{"formula": "Cd2InN", "sg": "R-3m", "case": "on the lattice of Mg2InN", "xc": "GGA-PBEsol", "remark": "doubtful", "c-axis unscreened plasma energy [eV]": 3.676, "ρλ product along [001] [10⁻¹⁶ Ω m²]": 25.07}